[r2SCAN] AlBa₃F₉ (Pnma, orthorhombic): root-mean-square displacement of Ba along one axis at 0 K = 0.039 Å, root-mean-square displacement of Al along one axis at 0 K = 0.046 Å, root-mean-square displacement of F along one axis at 0 K = 0.069 Å
[r2SCAN+D3(BJ)-ATM] LiAgAl2S4 (I-4), Sb substituting for S, 1 in 16 (remark: doubtful: it includes the strain energy of another functional's geometry): substitutional energy = 3.52 eV
[r2SCAN+rVV10] glassy Ge₄₂As₇Te₂₉Se₂₂ (remark: a learned potential made the glass): harmonic vibrational heat capacity per unit mass at 500 K = 0.273 kJ/(kg K), harmonic vibrational heat capacity per unit mass at 600 K = 0.274 kJ/(kg K)
[r2SCAN] Ir₆TiZn₅ (Immm, orthorhombic): R at λ = 450 nm = 51 %, R at λ = 550 nm = 48 %, R at λ = 633 nm = 48 %, R at λ = 650 nm = 49 %